Q: What does r²SCAN give for CaCuAs [No. 194]?
A: The total magnetic moment is 0.00 μB/formula unit.

Q: What does r²SCAN give for Li2CrO3 [No. 15] (remark: other calculations of this phase find no net moment)?
A: The net magnetic moment is 2.00 μB per formula unit.

Task: estimate the rev-vdW-DF2 result for FeCl2F6 [No. 148] (remark: another spin order may be lower).
Answer: magnetic moment per formula unit 2.00 μB

Task: estimate the r2SCAN+rVV10 result for Cs2KAu3Sb2 [R-3m].
Answer: net moment 0.00 μB/formula unit

Task: estimate the r2SCAN+U result for Tl2CuCoCl6 [No. 36].
Answer: net moment per formula unit 0.00 μB

Q: What does r²SCAN give for BaPdZn [P63/mmc]?
A: The net moment is 0.00 μB/formula unit.

Q: What does HSEsol give for K2CuSb [No. 63]?
A: The magnetic moment per formula unit is 0.00 μB.

Q: What does r2SCAN+rVV10 give for 1T-PtS2 [P-3m1]?
A: The magnetic moment is 0.00 μB/formula unit.

Q: What does r2SCAN+U give for Na4Co3PaO8 [C2/m]?
A: The magnetic moment is 2.00 μB/formula unit.

Q: What does r²SCAN give for YAu9 [No. 83]?
A: The total magnetization is 0.00 μB per formula unit.

Q: What does HSEsol give for CsBeAs [No. 12]?
A: The total spin moment per formula unit is 0.00 μB.

Q: What does r²SCAN give for BaSiP2 [No. 15]?
A: The total magnetic moment is 0.00 μB per formula unit.

Task: estimate the rVV10 result for corundum-type V2O3 [No. 167] (remark: in its own antiferromagnetic order).
Answer: total spin moment 0.00 μB per formula unit

Task: estimate the r²SCAN result for LaTiTa5Mo3 [P4/nmm].
Answer: total magnetic moment 0.00 μB per formula unit

Task: estimate the PBEsol result for CoCuIn [P63/mmc] (remark: another spin order may be lower).
Answer: total magnetization 1.09 μB per formula unit

Task: estimate the r²SCAN result for AgAuO2 [No. 14].
Answer: magnetic moment 0.00 μB/formula unit

Task: estimate the WC result for MoCo3 [No. 221].
Answer: magnetic moment 0.37 μB/formula unit

Q: What does r2SCAN+U give for NaNiO2 [No. 74] (remark: the magnetic order is undecided)?
A: The net magnetic moment is 0.69 μB per formula unit.

Task: estimate the r²SCAN result for La6Sb4Te7 [No. 25].
Answer: magnetic moment per formula unit 0.00 μB

Task: estimate the r²SCAN result for ScFeCo2 [No. 166].
Answer: magnetic moment per formula unit 4.87 μB

Task: estimate the r²SCAN result for KCaPdF6 [No. 74].
Answer: net moment per formula unit 0.00 μB

Task: estimate the r²SCAN result for La4Ni3Ir [No. 166].
Answer: total magnetization per formula unit 0.00 μB

Q: What does r²SCAN give for LaH2S2Cl [No. 11]?
A: The magnetic moment per formula unit is 0.00 μB.

Q: What does PBEsol+SOC give for gamma-MnS [No. 186] (remark: not the ground state)?
A: The total spin moment is 4.89 μB per formula unit.